{"compound": "wurtz-stannite Cu2HgS4Si", "method": "r2SCAN", "upper bound on the polarization switching barrier [meV per atom]": 238, "upper bound on the polar well depth [meV per atom]": 238, "upper limit of the intrinsic coercive field [MV/cm]": 42.7, "E_nonpolar − E_polar [meV per atom]": 238}